When HfZn2In (space group P4/mmm) is calculated with r2SCAN meta-GGA, the elastic constant (C11) is 185 GPa, the elastic constant (C12) is 71.8 GPa, the elastic constant (C13) is 70.1 GPa, the elastic constant (C33) is 165 GPa, the elastic constant (C44) is 71.6 GPa and the elastic constant (C66) is 77.0 GPa.
When a selenium monovacancy (V_Se) in MgZnSe2 (space group Pmc21, #26) (site 2a at 0 0.17 0.38) is calculated with r2SCAN+rVV10 with HSE06 band edges, the zero phonon line (electron capture at charge +1) is 1.53 eV, the relaxation energy (electron capture at charge +1) is 1.00 eV, the mean phonon energy (electron capture at charge +1) is 16 meV, the lower bound on the Huang Rhys factor (electron capture at charge +1) is 61.7 and the classical barrier to nonradiative capture (electron capture at charge +1) is 0.07 eV.
We ran DFT (PBEsol) on InAl2N2P (space group P3m1, #156) and found that its volume is 15.2 Å³ per atom.
When RuGaC (space group P21/m, #11) is calculated with r2SCAN meta-GGA, the density is 8.071 g/cm³, the mean distance to the nearest neighbour is 1.949 Å, the lattice constant a is 4.713 Å, the lattice constant b is 4.676 Å, the lattice constant c is 6.911 Å and the β of the conventional cell is 98.94 °.
When In7Te10 (space group R32) is calculated with Boltzmann equation in r2SCAN+rVV10, the share of the lattice thermal conductivity that is tunnelling between modes at 300 K by the Boltzmann equation in r2SCAN is 15.88 %, the ratio of the best direction's lattice thermal conductivity to the worst's at 300 K by the Boltzmann equation in r2SCAN is 1.34, the lattice thermal conductivity in its worst direction at 300 K by the Boltzmann equation in r2SCAN is 0.51 W/(m K), the mean width of the phonons, as a share of their frequency, at 300 K by the Boltzmann equation in r2SCAN is 2.20 % and the mean lattice thermal conductivity in r2SCAN with dispersion forces at 300 K is 0.568 W/(m K).
When an antimony–hydrogen defect pair (Sb_Ge–H_i) in tetragonal GeO2 is calculated with HSE06 hybrid DFT (remark: at or just beyond a band edge in HSE06), the transition level above valence band (+2/0) is 3.74 eV and the transition level below conduction band (+2/0) is 0.00 eV.
We ran r2SCAN+U on RaCo2(PO4)2 (space group R-3) and found that its magnetisation is 0.43 T.
When Cs3Ce3PuSe8 (space group R-3m, #166) is calculated with r2SCAN+rVV10, the mean Bader charge (Cs) is 0.79 e, the mean Bader charge (Ce) is 1.85 e, the mean Bader charge (Pu) is 1.79 e and the mean Bader charge (Se) is -1.21 e.
We ran the bands' velocities (r2SCAN, with PBEsol's spin-orbit correction) on Hf3AlN (space group Cmcm, #63) and found that its plasma energy in r2SCAN, with any correction for spin-orbit coupling is 3.82 eV.
When LaBiMgSiO6 (space group P21) is calculated with r2SCAN meta-GGA, the volume is 11.2 Å³ per atom.
We ran revPBE on orthorhombic ZnSiN2 and found that its calculated least direct gap is 3.39 eV.
When Rb2NiAs2 (space group Cmcm, #63) is calculated with r2SCAN+rVV10, the elastic constant (C44) is 17.8 GPa, the elastic constant (C55) is 12.4 GPa and the elastic constant (C66) is 16.1 GPa.
We ran r2SCAN meta-GGA on ScPd2CuGa2 (space group P-3m1) and found that its volume is 15.5 Å³ per atom.
When MnOF (space group R-3m, #166) is calculated with r2SCAN+U shifted to the HSE06 gap, the refractive index at 589 nm (across c) is 2.54 and the refractive index at 589 nm (along c) is 2.40.
When Tm6UO12 (space group R-3, #148) is calculated with r2SCAN meta-GGA, the vibrational free energy (50 K) is 59 meV/atom, the vibrational free energy (100 K) is 57 meV/atom, the vibrational free energy (200 K) is 46 meV/atom, the vibrational free energy (298 K) is 27 meV/atom, the vibrational free energy (600 K) is -69 meV/atom and the vibrational free energy (1000 K) is -252 meV/atom.
We ran r2SCAN meta-GGA on wurtzite-kesterite Ag2ZnSiS4 and found that its band gap's slope at 300 K (by vibrations at a fixed lattice) is -0.35 meV/K, its band gap's zero point shift (by vibrations at a fixed lattice) is -102 meV and its band gap's shift at 300 K (by vibrations at a fixed lattice) is -168 meV.
We ran HSE06 hybrid DFT on Rb2SrZrSe4 (space group P2/m) and found that its calculated least direct gap is 1.59 eV and its calculated band gap with spin-orbit coupling is 1.53 eV.
We ran r2SCAN+rVV10 on LaYTe3 (space group Pnma) and found that its energy above hull is 12 meV/atom, its cohesive energy is 4.99 eV/atom, its density is 6.28 g/cm³ and its formation energy with spin-orbit coupling is -1.767 eV/atom.
We ran r2SCAN+rVV10 on Pbcn Mo2C(010) on Pm-3n Nb3Au(110) and found that its work of separation is 5.12 J/m², its shortest distance across is 2.14 Å and its contact potential is 0.17 eV.
We ran r2SCAN meta-GGA on a tin–tin defect pair (Sn_In–Sn_In) in zincblende InP (space group F-43m, #216) and found that its binding energy (positive if they attract) (Sn_In(+1) + Sn_In(+1) → Sn_In–Sn_In(+2)) is -0.28 eV.
When the CsCl-type TbMg(100)/3R-CuCrO2(1-102) interface is calculated with r2SCAN+rVV10, the shortest distance across is 2.01 Å and the interface dipole is -0.97 eV.
When Na4LiPa3S8 (space group R-3m) is calculated with r2SCAN meta-GGA, the mean Bader charge (Na) is 0.87 e, the mean Bader charge (Li) is 0.91 e, the mean Bader charge (Pa) is 2.14 e and the mean Bader charge (S) is -1.35 e.
When V3Ge (space group P4/mmm, #123) is calculated with r2SCAN meta-GGA, the mean Bader basin volume (V) is 11.9 Å³ and the mean Bader basin volume (Ge) is 18.1 Å³.
When Li4MnTi3S8 (space group R-3m, #166) is calculated with r2SCAN meta-GGA, the states at the Fermi level is 0.21 per eV per atom.
We ran DFT (PBEsol) on L12-ordered CoPt3 (+3.6% shear strain between [110] and [001]) and found that its lowest optical phonon at the zone centre (negative if imaginary) is 114.2 cm⁻¹.
We ran SevenNet-0 (machine-learned potential) on YTeF (space group P63/mmc, #194) and found that its lowest optical phonon at the zone centre (negative if imaginary) is -63.77 cm⁻¹.
We ran r2SCAN+rVV10 on amorphous Hf0.54Si0.25Al0.21O1.153N0.494 (remark: a learned potential made the glass) and found that its density is 7.08 g/cm³.
We ran r2SCAN+rVV10 on Mg4AsTe2I (space group I-42m, #121) and found that its density is 3.56 g/cm³ and its cohesive energy is 3.01 eV/atom.
When AuSiAs (space group R3m, #160) is calculated with r2SCAN shifted to the HSE06 gap, the refractive index at long wavelengths is 3.27, the electronic permittivity is 10.7, the refractive index at 589 nm is 3.99, the birefringence at long wavelengths is 0.289, the birefringence at 589 nm is 0.134 and the onset of direct absorption at 1 per μm is 1.97 eV.
When La2Rh5B4 (space group Fmmm) is calculated with r2SCAN meta-GGA, the plasma energy is 2.7 eV, the root mean square Fermi speed is 0.34 ×10⁶ m/s, the coupling weighted logarithmic mean phonon energy is 21 meV, the coupling weighted root mean square phonon energy is 32 meV, the lambda times mean square phonon energy is 350 meV² and the phonon energy below which half of lambda lies is 16 meV.
When Mo2AsN (space group Pmm2, #25) is calculated with r2SCAN meta-GGA, the energy of formation is -0.13 eV per atom.
We ran PET-OMat-S (machine-learned potential) on t-LaNbO4 (+3% uniaxial strain along [001], other dimensions held) and found that its energy relative to the unstrained cell is 5.781 meV/atom and its uniaxial stress, positive in tension is 4.104 GPa.